VMo (Pm-3m), (310) surface; DFT (r2SCAN); specific surface energy 3.21 J m⁻²
(001) Sc₂As surface (No. 129), 7.4 Å thick; vdW-DF-cx (remark: doubtful: it includes the strain energy of another functional's geometry); specific surface energy 1.28 J m⁻²
Na2UTeO7 (Ama2), (110) surface, ending in O over O and O; DFT (r2SCAN); specific surface energy 0.74 J m⁻²
(310) zircon-type hafnium silicate surface; DFT (r2SCAN); specific surface energy 1.40 J m⁻²